{"compound": "silicon diphosphate", "space_group": "P21/c, monoclinic", "method": "r2SCAN", "occupation n_3p per Si atom": 1.0, "centroid of the occupied Si 3p PDOS (E_VBM = 0) [eV]": -7.40, "occupation n_3p per P atom": 1.1, "centroid of the occupied P 3p PDOS (E_VBM = 0) [eV]": -6.47, "occupation n_2p per O atom": 5.0, "centroid of the occupied O 2p PDOS (E_VBM = 0) [eV]": -3.56}
{"compound": "As1 Mn3 O8", "space_group": "P63mc, hexagonal", "method": "r2SCAN+U", "occupation n_2p per O atom": 4.9, "centre of gravity of the occupied O 2p states with respect to the Fermi energy [eV]": -4.59}
{"compound": "La3ZnO", "space_group": "Imma", "method": "r2SCAN+rVV10", "occupation n_5d per La atom": 2.2, "centre of gravity of the occupied La 5d states with respect to the Fermi energy [eV]": -1.55, "occupation n_4f per La atom": 0.1, "centre of gravity of the occupied La 4f states with respect to the Fermi energy [eV]": -2.19, "occupation n_3d per Zn atom": 9.9, "centre of gravity of the occupied Zn 3d states with respect to the Fermi energy [eV]": -6.92}
{"compound": "Bi2 Pd1 Pt2", "space_group": "R-3m, rhombohedral", "method": "r2SCAN", "occupation n_4d per Pd atom": 9.4, "centre of gravity of the occupied Pd 4d states with respect to the Fermi energy [eV]": -2.94, "occupation n_5d per Pt atom": 9.1, "centre of gravity of the occupied Pt 5d states with respect to the Fermi energy [eV]": -3.16, "occupation n_6s per Bi atom": 1.8, "centre of gravity of the occupied Bi 6s states with respect to the Fermi energy [eV]": -11.18}
{"compound": "O12 P2 Se1 Zr2", "space_group": "Cc, monoclinic", "method": "r2SCAN", "occupation n_2p per O atom": 4.9, "centroid of the occupied O 2p PDOS (E_VBM = 0) [eV]": -2.77}
{"compound": "Bi4 Mg1 O28 P8", "space_group": "P1, triclinic", "method": "r2SCAN", "occupation n_2p per O atom": 5.0, "centroid of the occupied O 2p PDOS (E_VBM = 0) [eV]": -3.37}
{"compound": "Dy1 Rh1 Zn1", "space_group": "Pnma, orthorhombic", "method": "r2SCAN", "occupation n_5d per Dy atom": 2.2, "centre of gravity of the occupied Dy 5d states with respect to the Fermi energy [eV]": -2.54, "occupation n_4d per Rh atom": 8.6, "centre of gravity of the occupied Rh 4d states with respect to the Fermi energy [eV]": -2.41, "occupation n_3d per Zn atom": 9.9, "centre of gravity of the occupied Zn 3d states with respect to the Fermi energy [eV]": -7.28}
{"compound": "Cu1 Mg1 Ni1 Zr1", "space_group": "F-43m, cubic", "method": "r2SCAN", "occupation n_4d per Zr atom": 3.5, "centre of gravity of the occupied Zr 4d states with respect to the Fermi energy [eV]": -2.22, "occupation n_3d per Ni atom": 8.9, "centre of gravity of the occupied Ni 3d states with respect to the Fermi energy [eV]": -1.83, "occupation n_3d per Cu atom": 9.7, "centre of gravity of the occupied Cu 3d states with respect to the Fermi energy [eV]": -3.43}